MgZr2Ir3 in P4/mmm by PET-OMat-S (machine-learned potential) -> E_f -0.76 eV atom⁻¹
La₂Co₂Br in P-6m2 by r2SCAN -> lanthanum 5d density of states at the Fermi energy per eV per lanthanum atom 0.68, lanthanum 4f density of states at the Fermi energy per eV per lanthanum atom 0.060, cobalt 3d density of states at the Fermi energy per eV per cobalt atom 0.58, bromine 4p density of states at the Fermi energy per eV per bromine atom 0.022
CaCoHf₂N₄ in Cmcm by r2SCAN shifted to the HSE06 gap -> n_∞ 3.38, optical dielectric constant 11.4, real part of the complex refractive index at 589 nm 2.95, Δn(λ → ∞) 0.444, birefringence at a wavelength of 589 nm 0.706, direct optical absorption onset E_onset at 1 μm⁻¹ 1.47 eV
YPd₂Al₅ in Immm by r2SCAN (remark: metallic, and in good metals electrons carry most of the heat) -> B/G 2.11, longitudinal speed of sound 5.89 km/s, transverse sound velocity 3.17 km/s, mean sound speed 3.54 km/s, Debye temperature 405 K, amorphous limit of the lattice thermal conductivity 1.0 W/(m K)
hetaerolite (zinc manganite) by HSE06 -> theoretical minimum direct band gap 3.02 eV; vs measured: band gap 1.7 eV (spinel, p-type)
K₄P₂S₆ in P2₁/c by r2SCAN+rVV10 -> mean atoms-in-molecules (AIM) charge on K 0.83 e, mean atoms-in-molecules (AIM) charge on P 1.34 e, mean atoms-in-molecules (AIM) charge on S -1.00 e
Ca₂AsPO₇ in Cm by r2SCAN -> magnitude of the As quadrupole coupling constant 134 MHz, highest ν_NQR(As) 67.0 MHz, V_zz at the P nucleus 5.90 ×10²¹ V/m², electric field gradient asymmetry η at the phosphorus nucleus 0.09
C14H11LiO4 in P-1, C vacancy, site 2i at 0.01 0.29 0.78, in equilibrium with the phases into which the crystal would decompose by r2SCAN+rVV10 with HSE06 band edges (remark: further charges may be stable) -> formation energy E_f of the defect with charge 0 for a Fermi level at the top of the valence band 0.55 eV, formation energy E_f of the defect with charge -1 for a Fermi level at the top of the valence band 5.45 eV
ThCr2Si2-type SrCo₂Si₂, Nb at infinite dilution by r2SCAN (remark: it replaces Co) -> dissolution enthalpy under solute-saturated conditions 2.22 eV, relaxation volume ΔV_rel 8.4 Å³ per solute atom
MoRh₂ in Cmcm by r2SCAN -> second-order elastic constant C11 482 GPa, second-order elastic constant C12 195 GPa, second-order elastic constant C13 177 GPa, second-order elastic constant C22 505 GPa, second-order elastic constant C23 178 GPa, second-order elastic constant C33 547 GPa
HfPdPtAu in I-4m2 by r2SCAN -> maximum phonon energy 22 meV
SrMgAg₄Zn₂ in R-3m by r2SCAN -> nearest-neighbour Mg–Ag distance 2.61 Å, nearest-neighbour Ag–Zn distance 2.70 Å, nearest-neighbour Sr–Ag distance 3.27 Å
Cu₂NiPSe₄ in P1 by r2SCAN -> copper 3d density of states at the Fermi energy per eV per copper atom 0.040, nickel 3d density of states at the Fermi energy per eV per nickel atom 0.40, phosphorus 3p density of states at the Fermi energy per eV per phosphorus atom 0.028, selenium 4p density of states at the Fermi energy per eV per selenium atom 0.085
V₄AuAlC₂ in P-6m2 by HSE06 -> wavenumber of the lowest-lying optical phonon at the Brillouin zone centre (negative if imaginary) 85.70 cm⁻¹
CeRh₃ in Pm-3m by r2SCAN -> elastic shear modulus 75.7 GPa, E-modulus 200 GPa, Poisson ratio (ν) 0.32, crystallographic density D_x 11.4 g/cm3, bulk modulus −V(∂P/∂V) 186 GPa, universal anisotropic index 0.09
RuO2 in P42/mnm, dilute Co solute by r2SCAN (remark: it replaces Ru) -> dissolution enthalpy under solute-saturated conditions 0.49 eV, relaxation volume ΔV_rel -6.0 Å³ per solute atom
LaTiAsO₂ in Cmcm by r2SCAN -> u_rms(As) along a at 298 K 0.063 Å, square root of the b-axis mean-square displacement of As at 298 K 0.075 Å, 298 K rms displacement ⟨u_c²⟩^(1/2) of arsenic atoms 0.067 Å, u_rms(O) along a at 298 K 0.082 Å, square root of the b-axis mean-square displacement of O at 298 K 0.068 Å, 298 K rms displacement ⟨u_c²⟩^(1/2) of oxygen atoms 0.079 Å
Cs₂Gd₂SeS₃ in P3m1 by r2SCAN+rVV10 -> m_e* (DOS) 1.0 mₑ, effective density of states at the conduction band edge at 300 K 2.5e+19 cm^-3, ΔE to next CB (same spin) 0.00 eV, hole mass 1.1 mₑ, m_h* (DOS) 2.3 mₑ, N_V (300 K) 8.7e+19 cm^-3
NbN(100) [Fm-3m] on a TiH₂(101) [I4/mmm] substrate by r2SCAN+rVV10 -> ideal work of separation 1.99 J/m2, shortest interatomic distance across the interface 1.94 Å, Φ(NbN) − Φ(TiH₂) -0.923 eV
Mo5TeO16 in Pma2 by HSE06 -> κ_ph at 300 K along the most thermally conductive direction, from the BTE at the HSE06 level 2.10 W/(m K)
PdP₂O₇ in P2₁/c, at 600 K by r2SCAN -> ω at 50% κ_ph accumulation (100 nm grains) 66 cm⁻¹, ω at 90% κ_ph accumulation (100 nm grains) 239 cm⁻¹
NbWFe₄ in F-43m by r2SCAN -> bulk modulus K 204 GPa
Pb₃ZnSe₂Te₂ in Amm2 by r2SCAN+rVV10 -> theoretical min. direct gap 0.753 eV
LaRu₂RhB₂ in Cmmm by r2SCAN -> magnitude of the Ru quadrupole coupling constant 76.1 MHz, highest ν_NQR(Ru) 22.0 MHz, V_zz at the Rh nucleus -7.05 ×10²¹ V/m², electric field gradient asymmetry η at the rhodium nucleus 0.34, V_zz at the B nucleus 0.30 ×10²¹ V/m², electric field gradient asymmetry η at the boron nucleus 0.46
Ni₂Ga₃ in contact with O-terminated diamond(111) by r2SCAN -> interface energy per unit area -2.91 J/m2
CaZnGe in P-6m2, holes by HSE06 + spin-orbit coupling -> absolute Seebeck coefficient S(T = 900 K) at doping level N = 1e+21 cm⁻³ 27 uV/K
Ca0.5Pb0.5Hf0.25Ti0.75O3/YScO3 on SrTiO3(001) by a dielectric-dependent hybrid + spin-orbit coupling (remark: this method failed a lab check: barrier for electrons) -> conduction band offset (YScO₃ relative to Ca₀.₅Pb₀.₅Hf₀.₂₅Ti₀.₇₅O₃) 3.116 eV
SrGa2O4 in P21/c by r2SCAN -> slope of E_g versus pressure 27.9 meV/GPa, theoretical hydrostatic deformation potential of the gap (dE_g/dlnV) -2.47 eV, theoretical derivative of the smallest direct gap with respect to ln V -2.47 eV, bulk modulus −V(∂P/∂V) 88.7 GPa
NbSi₇C₈ in P3m1 by PET-OMat-S (machine-learned potential) -> bulk modulus K 202 GPa
Na₂HgGeBr₆ in R3 by r2SCAN+rVV10 -> ab-plane effective electron mass 0.94 mₑ
BaSrTe2O8 in R-3 by PBEsol -> wavenumber of the lowest-lying optical phonon at the Brillouin zone centre (negative if imaginary) -39.47 cm⁻¹, mean electronic dielectric constant ε_∞ 3.417, mean long-wavelength refractive index 1.848, extraordinary minus ordinary refractive index -0.060
LiCoP₃O₉ in P2₁2₁2₁ by r2SCAN+U -> magnitude of the Co quadrupole coupling constant 96.8 MHz, highest ν_NQR(Co) 20.7 MHz